compound & space group & system & method & result \\
\hline
trigonal C3Hf3Ti2W & P3m1 & - & HSE06 & volume 14.6 Å³/atom \\
triclinic AsBiMgO5 & P-1 & at 300 K & r2SCAN & cubic forces at classical thermal displacements percent of harmonic 15; four phonon percent of heat carrying phonons scattering 5; tunnelling percent of conductivity 6 \\
GaAl2N3 & Imm2 & at 12 GPa & PBEsol & lowest optical phonon at the zone centre (negative if imaginary) 209.8 cm⁻¹; mean lattice thermal conductivity at 300 K 137.5 W/(m K); mean lattice thermal conductivity at 300 K with a single isotope of each element 145.7 W/(m K) \\
orthorhombic As4LaY3 & Cmmm & neutral vacancy on the yttrium sublattice (V_Y) (site 1 of 2), 48-atom cell, from the pure elements & r2SCAN & formation energy 7.08 eV \\